r2SCAN+U predicts that Zn<sub>2</sub>Fe<sub>3</sub>O<sub>8</sub> in R-3m has a volume of the conventional unit cell (hexagonal axes) of 422.0 Å³ and a number of atoms in the cell of 39. HSE gives Ba<sub>2</sub>Sr<sub>2</sub>SiGe in P-4m2 a unit-cell volume of 242.7 Å³, a number of formula units Z of 1 and a volume per atom of 40.44 Å³. r2SCAN+rVV10 gives C<sub>6</sub>H<sub>17</sub>Cl<sub>3</sub>GeO<sub>2</sub>P<sub>2</sub> in P-1 a unit cell volume of 708.7 Å³ and a number of formula units Z of 2. r²SCAN gives LaLu<sub>3</sub>S<sub>4</sub>F<sub>4</sub> in Imm2 a cell volume V of 406.0 Å³, a number of atoms in the cell of 24 and a volume per atom of 16.92 Å³. r2SCAN+rVV10 predicts that BaSn<sub>2</sub>Bi in Cm has a unit cell volume of 1037 Å³ and a number of formula units Z of 8. GGA-PBEsol predicts that Ni2CuAl3 in Cmmm has a unit cell volume of 144.9 Å³ and a number of atoms in the cell of 12. HSE gives CaAlGa<sub>3</sub>O<sub>7</sub> in P1 a volume of the conventional unit cell of 319.2 Å³ and a number of atoms in the cell of 24. SevenNet-l3i5 (machine-learned potential) predicts that Zr2TiO in C2/c has a volume of the unit cell of 271.9 Å³ and a number of formula units Z of 4. GGA-PBEsol gives InGa2BNP3 in P1 a conventional cell volume (8 atoms) of 130.9 Å³ and a volume per atom of 16.36 Å³. PET-MAD-S 1.6 (machine-learned potential) predicts that MoRu<sub>2</sub> in Fd-3m has a conventional cell volume (Z = 8) of 354.7 Å³ and a volume per atom of 14.78 Å³. GGA-PBEsol predicts that RbRhTe<sub>2</sub> in R-3m has a unit cell volume (hexagonal axes) of 342.6 Å³, a number of formula units Z of 3 and a volume per atom of 28.55 Å³. DFT-LDA gives Rb<sub>2</sub>NiTe<sub>2</sub> in Immm a cell volume V of 313.9 Å³ and a number of formula units Z of 2.